Task: estimate the DFT (r2SCAN) result for Sc$_3$Si$_5$ on top of Si (110), with Sn segregated at the interface.
Answer: interface energy 0.81 J/m²